Computed values

| Formula | Symmetry | Case | Theory | Remark | Result | experimental value |
|---|---|---|---|---|---|---|
| VTi$_{3}$O$_{8}$ | No. 21 | - | r2SCAN+U | the magnetic order is undecided | max. atomic moment 0.78 Bohr magnetons; J$_{s}$ 0.08 T; ferromagnetic stabilization energy relative to the lowest competing magnetic order 0.0 meV per magnetic atom | - |
| HfSiGe2O8 | C2/m | - | MACE-MPA-0 (machine-learned potential) | without LO-TO splitting | highest-frequency Γ mode without LO–TO splitting 812 cm-1 | - |
| BaAg2PuCl8 | P-1 | - | r2SCAN+U | - | J$_{s}$ 0.13 T | - |
| SrMg9Ga2 | I41/amd | - | DFT-r2SCAN | - | absorption cross section per particle volume (C$_{abs}$/V) for a small sphere immersed in water, 400 to 700 nm 9.5 μm²/μm³; absorption cross section per particle volume (C$_{abs}$/V) for a small sphere immersed in water, 700 to 1350 nm 2.4 μm²/μm³ | - |
| polar orthorhombic HfO$_{2}$ | No. 29 | pair made of a Mg-for-Hf substitution and an interstitial H atom (Mg$_{Hf}$–H$_{i}$) | DFT-HSE06 | - | complex binding energy (Fermi level in the middle of the gap, energy released on pairing) 0.87 eV; complex binding energy (Fermi level at the conduction band minimum, energy released on pairing) -0.06 eV | - |
| BiNiBaO$_{6}$ | No. 149 | - | DFT-PBEsol | - | enthalpy of formation -1.22 eV/atom | - |
| Rb$_{2}$GeBr$_{4}$ | No. 139 | - | DFT-PBEsol | - | elastic stiffness constant C$_{13}$ 8.55 GPa; elastic stiffness constant C$_{33}$ 35.02 GPa; elastic stiffness constant C$_{44}$ 4.28 GPa; Poisson's ratio ν$_{H}$ in the Hill approximation 0.313; isotropic aggregate V$_{P}$ 2.799 km s⁻¹; v$_{t}$ (polycrystal) 1.460 km s⁻¹ | - |
| CuLaGeF | No. 129 | - | DFT-r2SCAN | - | La 5d PDOS at E$_{F}$ (states/eV/La atom) 0.42; La 4f PDOS at E$_{F}$ (states/eV/La atom) 0.12; Cu 3d PDOS at E$_{F}$ (states/eV/Cu atom) 0.19; Ge 4s PDOS at E$_{F}$ (states/eV/Ge atom) 0.009; Ge 4p PDOS at E$_{F}$ (states/eV/Ge atom) 0.59; F 2p PDOS at E$_{F}$ (states/eV/F atom) 0.018 | - |
| GaSc$_{3}$N | No. 221 | - | DFT-r2SCAN | - | Raman efficiency dS/dΩ of the most intense line 0 ×10⁻⁹ per cm per sr; total Raman scattering efficiency S 0 ×10⁻⁹ per cm per sr | - |
| ZnCo$_{2}$Mn | No. 225 | - | DFT-PBEsol | without LO-TO splitting | highest-frequency Γ mode without LO–TO splitting 277 cm-1 | - |
| PtMn$_{3}$ | No. 115 | - | DFT-r2SCAN | - | reflectivity (450 nm) 51 %; reflectivity (550 nm) 49 %; reflectivity (633 nm) 48 %; reflectivity (650 nm) 50 % | - |
| AlCrRu$_{2}$ | No. 123 | - | DFT-r2SCAN | - | cell volume per atom 13.2 Å3/atom | - |
| SiO$_{2}$ | No. 141 | starting from the anatase phase | DFT-r2SCAN | - | enthalpy of formation -2.81 eV/atom | SiO2 (alpha quartz, P3121): formation enthalpy -3.1471 eV/atom |
| AmBiBa$_{2}$O$_{6}$ | No. 12 | - | DFT-HSE06 | - | computed band-gap energy 1.45 eV | - |
| Rh5Zn2SnB2 | P4/mbm | - | DFT-r2SCAN | - | imaginary part of the dielectric constant due to interband transitions at 0.5 eV 47; imaginary part of the dielectric constant due to interband transitions at 0.75 eV 51; imaginary part of the dielectric constant due to interband transitions at 1 eV 33; imaginary part of the dielectric constant due to interband transitions at 1.25 eV 25; imaginary part of the dielectric constant due to interband transitions at 1.5 eV 21; imaginary part of the dielectric constant due to interband transitions at 2 eV 20 | - |
| Fe5Mn3 | I4/mmm | - | DFT-PBEsol | - | net magnetization 1.62 μB/atom | - |
| AgPd$_{6}$Mn$_{5}$ | No. 71 | - | DFT-r2SCAN | - | enthalpy of formation -0.48 eV/atom | - |
| ordered Cd$_{0.25}$Zn$_{0.75}$Se$_{0.75}$Te$_{0.25}$ | No. 25 | - | DFT-PBEsol | - | lowest ω$_{opt}$(Γ) (< 0 if imaginary) 44.26 cm-1 | - |
| Al4CO4 | Cmc21 | - | DFT-HSE06 | - | computed band-gap energy 5.22 eV | - |
| Rb$_{2}$TeO$_{4}$ | No. 12 | - | DFT-r2SCAN | - | mean Bader charge on rubidium atoms 0.89 e; mean Bader charge on tellurium atoms 3.11 e; mean Bader charge on oxygen atoms -1.22 e | - |
| Cr$_{4}$CaS$_{8}$ | No. 166 | - | DFT-r2SCAN | - | number of electrons in occupied 3d states per Cr atom 4.7; occupied Cr 3d band center relative to the Fermi level -2.17 eV; number of electrons in occupied 3p states per S atom 4.7; occupied S 3p band center relative to the Fermi level -2.75 eV | - |
| Ir$_{3}$Ni$_{5}$ | No. 65 | - | DFT-r2SCAN | - | shear modulus G 120 GPa; Young modulus 312 GPa; Poisson's ratio σ 0.30; theoretical density 15.1 g/cm3; bulk modulus B 259 GPa; elastic anisotropy index Aᵁ 0.80 | - |
| Zr$_{24}$CrAl$_{3}$N$_{32}$ | No. 164 | - | DFT-r2SCAN | - | cell volume per atom 12.2 Å3/atom | - |
| Cd$_{2}$Gd | No. 191 | - | DFT-r2SCAN | - | Gd atomic magnetic moment μ(Gd) 7.36 Bohr magnetons | - |
| SrS$_{3}$O$_{9}$ | No. 4 | - | DFT-HSE06 | - | computed band-gap energy 5.02 eV | - |
| FeRbBr$_{3}$ | No. 15 | - | r2SCAN+U+rVV10 | - | splitting between the top valence band and the next same-spin band 0.00 eV | - |
| InAlP2 | P-4m2 | - | DFT-r2SCAN | - | electron band mass 0.43 mₑ | - |
| Ni(111) on top of KCl(110) | - | - | r2SCAN+rVV10 | this method failed a lab check: a work of adhesion's change between two substrates | interfacial work of separation 0.54 J/m^2; work of adhesion (lesser of the work of separation and twice the metal surface energy) 0.54 J/m^2; contact angle θ 141 deg | - |
| MoY$_{6}$O$_{12}$ | No. 148 | at T = 300 K | DFT-r2SCAN | - | frequency below which phonons contribute 50% of κ$_{L}$ 61 cm-1; frequency below which phonons contribute 90% of κ$_{L}$ 173 cm-1 | - |
| ordered Ga$_{0.8}$Al$_{0.2}$Sb | No. 160 | - | r2SCAN + SOC | The undoped crystal's own electrons and holes change the coefficient by 10 μV/K or more up to 10¹⁸ per cm³ at 600 K and up to 10¹⁹ at 900 K, and the second set's often at heavier doping and lower temperature too. Those values, of which some even have their sign reversed, hang on the gap, and on giving electrons and holes the same relaxation time. r2SCAN usually makes a gap too narrow. HSE06 gives these bands a gap of 0.76 eV | intrinsic Seebeck coefficient along the a axis at room temperature -512 uV/K; intrinsic Seebeck coefficient along the a axis at 600 K -292 uV/K; intrinsic Seebeck coefficient along the a axis at 900 K -231 uV/K; undoped c-axis Seebeck coefficient at room temperature -477 uV/K; undoped c-axis Seebeck coefficient at 600 K -199 uV/K; undoped c-axis Seebeck coefficient at 900 K -158 uV/K | - |
| RhNi2Cu5 | C2/m | - | DFT-r2SCAN | - | R(589 nm) 64.14 %; n at 589 nm 2.437; extinction coefficient κ (λ = 589 nm) 3.921; n at 193 nm 1.255; extinction coefficient κ (λ = 193 nm) 1.816 | - |
| TcHg$_{2}$F$_{5}$ | No. 12 | - | r2SCAN+rVV10 | - | J$_{s}$ 0.27 T; spin polarization at the Fermi level 37 % | - |